First-principles data

zinc-blende gallium bismide, gap: HSE06, wavelength: 322, period: 100, width: 30, height: 150 by Meep, on r²SCAN+rVV10 => extinction ratio of the wire-grid polarizer at 322 nm 37.8 dB, wire-grid pass-axis transmission (322 nm) 63 %